Computed values

- Y5Sb3 (P63/mcm, hexagonal): r2SCAN+rVV10 DOS(E_F) (with SOC) 0.61 per eV per atom
- BaAgGa2Sn (Imm2): r²SCAN DOS(E_F) (with SOC) 0.38 per eV per atom
- Pd2Sn8Sb (P1): r²SCAN DOS(E_F) (with SOC) 0.36 per eV per atom
- TaSn (P213): r²SCAN DOS(E_F) (with SOC) 0.35 per eV per atom
- Pt4GaAl (Cmcm, orthorhombic): r²SCAN DOS(E_F) (with SOC) 0.38 per eV per atom
- RuPd4Pt15 (P4/mmm, tetragonal): r²SCAN DOS(E_F) (with SOC) 1.55 per eV per atom
- Pd7Bi2Te2 (C2/m, monoclinic): r²SCAN DOS(E_F) (with SOC) 0.28 per eV per atom
- ScNi4Sn (F-43m, cubic): r²SCAN DOS(E_F) (with SOC) 0.73 per eV per atom
- LaHfCo10 (Pmmm, orthorhombic): r²SCAN DOS(E_F) (with SOC) 0.77 per eV per atom, cohesive energy including spin-orbit coupling 4.70 eV/atom
- HfCrMn (Imma, orthorhombic): r²SCAN DOS(E_F) (with SOC) 0.77 per eV per atom, cohesive energy including spin-orbit coupling 4.31 eV/atom
- Au13Ge2 (P-1, triclinic): r²SCAN DOS(E_F) (with SOC) 0.27 per eV per atom
- Pd8CuTe2 (Immm, orthorhombic): r²SCAN DOS(E_F) (with SOC) 0.38 per eV per atom